Calculated properties

Ag3F14K4Sn [R-3m] / r2SCAN, by a search for non-collinear orders / net magnetic moment (non-collinear calculation) 0.00 μB per formula unit